r2SCAN+rVV10 run on BClF4Pb [Pmn21] finished: B0 = 51 GPa
r2SCAN+rVV10 run on ordered GeSe0.5S0.5 [Pmc21] (remark: without LO-TO splitting) finished: highest-frequency Γ mode without LO–TO splitting = 312 cm-1
r2SCAN+rVV10 run on Zn(0001)–CaCO3(10−14) interface (remark: this method failed its lab check) finished: ideal work of separation = 0.44 J/m2, work of adhesion (capped at twice the metal surface energy) = 0.44 J/m2, equilibrium wetting angle θeq = 103 deg
r2SCAN run on CaF12Fr4Mg3 [R-3m] finished: E_hull = 0.0 meV/atom, density ρ = 5.88 g/cc, ΔEf with SOC = -3.529 eV per atom
r2SCAN+rVV10 run on Bi3InSe6 [R3m], at 300 K finished: cubic anharmonic force as a percentage of the harmonic force at classical thermal displacements = 20, 100 × τ_4ph⁻¹/τ_total⁻¹ for heat-carrying modes = 11, percentage contribution of tunneling to thermal conductivity = 17
GW (G0W0@HSE06) run on titanium nitride bromide (TiNBr) [R-3m], ε_biax = +1.5% in the (0001) plane finished: calculated E_gap = 1.9 eV
PET-OMat-S (machine-learned potential) run on Al4Fe2IrRh [P4/mmm] finished: softest optical mode frequency at q = 0 (negative if unstable) = 117.1 cm-1
r2SCAN run on P4Rh6Sc [P-6], hafnium dissolved at low concentration (remark: it replaces Sc) finished: enthalpy of solution at saturation = 0.63 eV, volume change of the host lattice = 0.6 Å³ per solute atom
r2SCAN run on Ag2MgZn2 [P4/mbm] finished: Ag 4d projected DOS at the Fermi level (states/eV per Ag atom) = 0.022, Zn 3d projected DOS at the Fermi level (states/eV per Zn atom) = 0.003
r2SCAN run on V3Ir7 [C2/m] finished: ρλ along the worst axis = 15.6 ×10⁻¹⁶ Ω m²
r2SCAN run on Cu2LaV2 [P-3m1] finished: V/N = 18 Å³ per atom
r2SCAN run on ZrGe2 [Cmcm], at 300 K finished: cubic anharmonic force as a percentage of the harmonic force at classical thermal displacements = 15, 100 × τ_4ph⁻¹/τ_total⁻¹ for heat-carrying modes = 9, percentage contribution of tunneling to thermal conductivity = 1
r2SCAN run on AgSr2Zn [P4/mmm] finished: Bader volume averaged over Sr sites = 21.8 Å^3, Bader volume averaged over Ag sites = 38.1 Å^3, Bader volume averaged over Zn sites = 36.2 Å^3
r2SCAN run on La14YAl [P4/mmm] finished: avg. Bader charge (La) = 0.08 e, avg. Bader charge (Y) = 0.32 e, avg. Bader charge (Al) = -1.48 e
r2SCAN run on B3Nb [R-3m] finished: softest optical mode frequency at q = 0 (negative if unstable) = 211.9 cm-1
r2SCAN run on B2 CoHf [Pm-3m] finished: modulus of rigidity = 85 GPa, Young's modulus = 216 GPa
HSE06 run on Mo2O7Sr [P-1] finished: calculated minimum direct band gap = 3.77 eV
r2SCAN run on O6PuRa2Ti [Fm-3m] finished: E_hull = 30 meV/atom, cohesive energy Ec = 6.07 eV per atom, density ρ = 9.24 g/cc, ΔEf with SOC = -3.298 eV per atom
r2SCAN run on MnTe [F-43m], -1.5% biaxial strain in the (111) plane finished: magnetization M = 2.5 Bohr magnetons per atom
r2SCAN run on Cs3LuO6Sb2 [P-3m1] finished: occupation n_5p per Cs atom = 5.9, occupied Cs 5p band center relative to the valence band maximum = -7.45 eV, occupation n_5d per Lu atom = 1.3, occupied Lu 5d band center relative to the valence band maximum = -3.00 eV, occupation n_4f per Lu atom = 14, occupied Lu 4f band center relative to the valence band maximum = -2.48 eV
HSE06+D3(BJ) run on C2N2Se2Zn [P21/c] finished: formation enthalpy = 0.3 eV per atom
r2SCAN run on PtScSn [P-62c] finished: modulus of rigidity = 61 GPa, Young's modulus = 158 GPa
r2SCAN run on Cu3FeS4 [P-43m] finished: volume scaling exponent of the magnetic moment = 0.12, bulk modulus = 43.2 GPa
r2SCAN+rVV10 run on C40H24F4N2O8Rh2 [P-1] finished: elastic stiffness C45 = -0.4 GPa, elastic stiffness C46 = -0.7 GPa, elastic stiffness C56 = 0.7 GPa